Computed values

HSE gives the Fe–Si complex (Fe(Ga)–Si(Ga)) in wurtzite gallium mononitride (space group P6₃mc) a pairing energy (positive = bound) for Fermi energy at the valence band edge of 0.03 eV, a pairing energy (positive = bound) for Fermi energy at mid-gap of 0.03 eV, a pairing energy (positive = bound) for Fermi energy at the conduction band edge of 0.60 eV and a pairing energy (positive = bound) for neutral defects of 1.05 eV.
HSE predicts that the Mg–Sn complex (Mg(Si)–Sn(Si)) in alpha-quartz silicon(IV) oxide has a pairing energy (positive = bound) for Fermi energy at mid-gap of 0.04 eV.